Simulation summary

## PdAl8 (space group I4/mmm, #139)
EAM (force field) results
volume of the unit cell (Z = 2): 294.5 Å³

## TiVO4 (space group Pmma, #51)
MACE-MPA-0 (machine-learned potential) results
unit-cell volume: 141.0 Å³
number of formula units Z: 2

## Cs4RbAuO2Se (space group P4/mmm, #123)
SevenNet-l3i5 (machine-learned potential) results
volume of the conventional unit cell: 342.0 Å³
number of atoms in the cell: 9

## RhCuAl2 (space group P63mc, #186)
TM results
conventional cell volume: 113.0 Å³
number of atoms in the cell: 8

## TaWCN (space group P-6m2)
SevenNet-0 (machine-learned potential) results
volume of the conventional unit cell (Z = 2): 88.03 Å³
volume per atom: 11.00 Å³

## h-BN (space group P63/mmc)
r2SCAN+rVV10 results
volume of the conventional unit cell (4 atoms): 35.28 Å³

## SnIrI5 (space group P21)
r2SCAN results
cell volume V (Z = 2): 595.4 Å³

## face-centered cubic elemental tantalum
PBEsol results
cell volume (4 atoms): 72.93 Å³

## FeNi6Pd2 (space group C2/m, #12)
r2SCAN results
volume of the conventional unit cell (18 atoms): 211.7 Å³

## Ba2YbTaO6 (space group Fm-3m)
PBE0 results
cell volume (Z = 4): 591.6 Å³

## Cs6AlSb3 (space group P63/m, #176)
PBE results
volume of the conventional unit cell (Z = 2): 1115 Å³

## MgHgSn2P4 (space group I-4, #82)
r2SCAN results
unit cell volume: 402.7 Å³
number of formula units Z: 2
volume per atom: 25.17 Å³